First-principles data

compound & symmetry & system & theory & result & observed \\
\hline
MnBr₂ & C2/m, no. 12 & transition: Curie & r²SCAN+U fit to orders, mean field & Curie temperature T_C in the mean-field approximation (energy-mapping method) 80 K & - \\
ZnOs₂O₆ & P4₂/mnm, no. 136 & - & r2SCAN & ρ 9.23 g/cm³; cohesive energy per atom 5.10 eV atom⁻¹ & - \\
Li₇Cr₂O₆F₃ & P1̄, no. 2 & - & derived from harmonic phonons (r²SCAN+U, with PBEsol+U's Born charges) & harmonic volumetric phonon heat capacity ρc_v at 298 K calculated with r²SCAN+U 3.78 MJ/(m³·K) & - \\
Ca₃PbS₄ & Pm3̄m, no. 221 & - & PBEsol & polycrystalline shear modulus in the Voigt-Reuss-Hill approximation 37.15 GPa; Young's modulus (Voigt–Reuss–Hill average) 92.73 GPa; frequency of the highest optical mode at Γ in the computed cell 225.1 cm-1; VRH Poisson's ratio 0.248; polycrystalline longitudinal sound velocity 5.233 km s⁻¹; polycrystalline shear wave velocity 3.029 km s⁻¹ & - \\
Y₂SSe₂ & P6̄m2, no. 187 & - & PBE & orientationally averaged effective hole mass (harmonic average) 0.296 m_e & - \\
BiTeCl & P6₃mc, no. 186 & - & at 0 K, r²SCAN+rVV10 & largest linear electro-optic coefficient at constant strain 6.20 pm/V; largest n³r at constant strain 121.6 pm/V; constant-strain n³r normalised by the permittivity along the field for the most favourable direction 6.83 pm/V & - \\
Pd5InSb & P4/mmm & - & PBE & magnetization M 0.0 Bohr magnetons per atom & - \\
rock-salt NbC & Fm3̄m, no. 225 & - & rev-vdW-DF2 & computed band gap E_g 0.0 eV & band gap = 0 eV (NaCl type, a metal, no gap) \\
TaGa₃ & Pm3̄m, no. 221 & - & PBEsol & lowest zone-center optical phonon frequency (negative if imaginary) 98.19 cm-1 & - \\
Zr2BN & R-3m & - & r²SCAN+rVV10 & magnetization M 0.0 Bohr magnetons per atom & - \\
TiZrNTe₂ & R3m, no. 160 & isolated sheet, 3-layer & LDA & cleavage energy E_cl 0.2 J/m² & - \\
MgCdS2 & R3m & - & PBEsol & elastic stiffness constant C33 93.61 GPa; elastic stiffness constant C44 15.22 GPa; VRH Poisson's ratio 0.365; polycrystalline longitudinal sound velocity 4.856 km s⁻¹; polycrystalline shear wave velocity 2.237 km s⁻¹; Debye temperature derived from elastic moduli 261.4 K & - \\